Simulation summary

According to HSE, ordered In0.6Ga0.2Al0.2As (space group Cm) has a unit cell volume (20 atoms) of 522.1 Å³.

At the r²SCAN level, CoCu5Ga2S8 (space group I-4m2) shows a unit cell volume of 577.0 Å³, a number of atoms in the cell of 32 and a volume per atom of 18.03 Å³.

According to BEEF-vdW, In3GaSb4 (space group P-43m) has a conventional cell volume of 285.4 Å³, a number of atoms in the cell of 8 and a volume per atom of 35.67 Å³.

According to r²SCAN+D3(BJ), Cl (space group I-43m) (remark: doubtful: two programs disagree under rev-vdW-DF2) has a cell volume V of 722.1 Å³ and a number of atoms in the cell of 16.

At the SevenNet-l3i5+D3(BJ) (machine-learned potential) level, Ga6Se5Te (space group Cm) shows a unit cell volume of 614.6 Å³, a number of atoms in the cell of 24 and a volume per atom of 25.61 Å³.

At the DFT-LDA level, In2LiPt (space group Fm-3m) shows a conventional cell volume (Z = 4) of 266.8 Å³.

At the SCAN level, Bi2N2O2Si (space group P-3m1) shows a unit cell volume (Z = 1) of 117.9 Å³.

At the GFN1-xTB (tight binding) level, 4H-Ag (space group P63/mmc) shows a unit cell volume of 75.63 Å³ and a number of atoms in the cell of 4.

According to rVV10, CdHgO2 (space group Pmmn) has a conventional cell volume of 115.2 Å³, a number of formula units Z of 2 and a volume per atom of 14.40 Å³.

According to GGA-PBE, MnO4Rh2 (space group Fd-3m) has a unit cell volume of 649.0 Å³, a number of atoms in the cell of 56 and a volume per atom of 11.59 Å³.

According to vdW-DF-cx, ordered TiTa0.5Nb0.5N2 (space group P2/m) has a volume of the conventional unit cell (8 atoms) of 80.41 Å³ and a volume per atom of 10.05 Å³.

According to CHGNet 0.3.0 (machine-learned potential), mercuric telluride (HgTe) (space group F-43m) has a unit-cell volume of 294.9 Å³ and a number of atoms in the cell of 8.

At the r²SCAN level, Mn4NiW (space group P4/mmm) shows a volume of the conventional unit cell of 81.18 Å³ and a number of formula units Z of 1.

At the MS-PBEl level, L12 GeNi3 shows a volume of the conventional unit cell of 43.93 Å³ and a number of formula units Z of 1.

At the PET-OMAD-S (machine-learned potential) level, fluorite zirconium oxide shows a unit cell volume of 129.7 Å³, a number of formula units Z of 4 and a volume per atom of 10.81 Å³.

According to r²SCAN, BeLa2O10Si3 (space group P3_2) has a conventional cell volume (48 atoms) of 590.9 Å³ and a volume per atom of 12.31 Å³.

At the r²SCAN+rVV10 level, CsTh2As3 (space group P-3m1) shows a volume of the conventional unit cell (Z = 1) of 195.7 Å³.

According to r²SCAN+rVV10, Cs2Ge2HfO6 (space group R-3m) has a volume of the conventional unit cell (hexagonal axes) of 534.9 Å³, a number of atoms in the cell of 33 and a volume per atom of 16.21 Å³.

At the r²SCAN level, Au2CeP2 (space group I4/mmm) shows a volume of the conventional unit cell of 188.7 Å³ and a number of atoms in the cell of 10.

According to rVV10, orthorhombic Bi2Se3 (space group Pnma) has a cell volume V (20 atoms) of 592.2 Å³ and a volume per atom of 29.61 Å³.

At the r²SCAN level, Ag2In (space group Cmcm) shows a cell volume V of 227.1 Å³ and a number of formula units Z of 4.

According to GGA-PBEsol, defect chalcopyrite zinc aluminum telluride has a cell volume V of 419.4 Å³ and a number of atoms in the cell of 14.

According to HSE, MoN5Y3 (space group Pnma) has a unit cell volume of 543.6 Å³ and a number of formula units Z of 4.

According to HSE, Cu2GeS2Se (space group Cc) has a volume of the conventional unit cell of 470.5 Å³ and a number of atoms in the cell of 24.